Zr2CSn MAX phase / PBEsol / DOS near EF (about ±0.2 eV) 0.403 states/eV per atom
HfZr3N4 [Pmmm] / PBEsol / DOS near EF (about ±0.2 eV) 0.308 states/eV per atom / modulus of rigidity (Hill average) 167.6 GPa / Hill-averaged Young's modulus 417.2 GPa / VRH Poisson's ratio 0.245 / polycrystalline longitudinal sound velocity 7.418 km/s / transverse sound velocity vt of the polycrystalline aggregate 4.310 km/s
tetragonal ordered Hf0.6Zr0.4C [I4/mmm, tetragonal], (1 1 0) surface, 9.3 Å thin film / HSE06 / DOS near EF (about ±0.2 eV) 0.104 states/eV per atom
Hf2TaNbGe2 [Immm], (001) surface, 14.7 Å film / rev-vdW-DF2 / DOS near EF (about ±0.2 eV) 0.566 states/eV per atom
Z phase (NbCrN), (100) biaxial strain, ε = +1.6% / r2SCAN / DOS near EF (about ±0.2 eV) 0.365 states/eV per atom / elastic strain energy 9.357 meV/atom / average of the two in-plane principal stresses (tension taken as positive) 8.405 GPa
CoPtRh3Al3 [P4mm] / MS2 (remark: doubtful) / DOS near EF (about ±0.2 eV) 0.582 states/eV per atom
anti-NiAs-type niobium mononitride, ε = +1.5% along [1-100], all other strain components zero / r2SCAN / DOS near EF (about ±0.2 eV) 0.189 states/eV per atom / mean carrier speed at the Fermi energy 4.493 10⁵ m/s / elastic strain energy 4.526 meV/atom / uniaxial stress (tension positive) 8.902 GPa
Pd6Mg2B [Fm-3m] / HSE06 / DOS near EF (about ±0.2 eV) 0.183 states/eV per atom
cubic Au1 Pd1 Ti2 [Fm-3m, cubic] / WC / DOS near EF (about ±0.2 eV) 1.638 states/eV per atom / mean carrier speed at the Fermi energy 2.745 10⁵ m/s
orthorhombic Re1 Rh2 [Cmcm, orthorhombic], under biaxial strain of +2% in the (010) plane, other dimensions fixed / r2SCAN / DOS near EF (about ±0.2 eV) 0.642 states/eV per atom / elastic strain energy 26.29 meV/atom / average of the two in-plane principal stresses (tension taken as positive) 14.30 GPa
tetragonal Al4 Ir1 Rh3 [P4/mmm, tetragonal], (110) biaxial strain, ε = -2% / LDA / DOS near EF (about ±0.2 eV) 0.295 states/eV per atom
rhombohedral ordered InP0.75As0.25 [R-3m, rhombohedral] / SCAN+rVV10 / DOS near EF (about ±0.2 eV) 0.464 states/eV per atom
orthorhombic As1 B1 Ga1 Sb1 [Pmm2, orthorhombic] / TPSS / DOS near EF (about ±0.2 eV) 0.044 states/eV per atom
cubic Cu1 Pt2 [Fd-3m, cubic] / LDA / DOS near EF (about ±0.2 eV) 0.430 states/eV per atom
Mo2CoB2 [Immm], +1% biaxial strain in the (001) plane / rev-vdW-DF2 / DOS near EF (about ±0.2 eV) 0.539 states/eV per atom
rhombohedral Au1 Pt1 [R-3m, rhombohedral] / r2SCAN / DOS near EF (about ±0.2 eV) 0.533 states/eV per atom / mean carrier speed at the Fermi energy 7.052 10⁵ m/s